RuMgO4 in P2/c, #13, interstitial Mg (Mg_{i})
functional: r2SCAN meta-GGA
ΔV on adding one Mg atom: 9.8 Å3
change in total magnetization of the cell upon insertion of one Mg atom: 0.11 Bohr magnetons